FrOsF6 [R-3]; r²SCAN+SOC (remark: other calculations of this phase find no net moment); M_tot per f.u. 2.92 μB